Computed values

formula & space group & case & functional & remark & calculated band gap [eV] \\
\hline
rhombohedral PtSeS & R-3m & - & r²SCAN+rVV10 & - & 0.32 \\
monoclinic La$_{5}$YGe$_{4}$ & Cc & - & r²SCAN & - & 0.00 \\
trigonal Mn$_{2}$ZnAs$_{2}$ & P-3m1 & r2SCAN-optimized structure & G₀W₀@r²SCAN with spin-orbit coupling & - & 0.85 \\
monoclinic Ba$_{6}$N$_{3}$Se & P2$_{1}$/m & - & HSE06 & - & 0.00 \\
monoclinic Yb(HF)(BF$_{4}$)$_{2}$F & P2$_{1}$/m & - & HSE06 & - & 5.84 \\
cubic MgNi$_{3}$S$_{4}$ & P-43m & under +1.5% shear between [001] and [110] & HSE06 & - & 0.00 \\
cubic IrB & F-43m & - & HSE06 & without spin-orbit coupling & 0.42 \\
hexagonal Zr$_{3}$CuAl$_{3}$Si$_{2}$ & P-62m & (10-10)-oriented surface, 5.8 Å slab & optB88-vdW & - & 0.00 \\
tetragonal Tl$_{2}$HgVCl$_{6}$ & I4/m & - & HSE06 & - & 1.81 \\
Mn2TiSnO6 & R3 & - & HSE06 & - & 3.12 \\
C12H10BrN3O2S & P-1 & - & HSE06 & - & 2.64 \\
tetragonal CaRuRhAs$_{2}$ & I-4m2 & - & r²SCAN & - & 0.00 \\
MgFeGa4O8 & Cm & - & HSE06 & - & 1.01 \\
RbNa2NiO2 & I4/mmm & (100) surface, 4.6 Å film & HISS & - & 1.81 \\
tetragonal Ni$_{5}$ZnSe & P4/mmm & - & HSE06 & - & 0.00 \\
BaZnSn2Se6 & C2/c & - & r²SCAN+rVV10 & - & 1.02 \\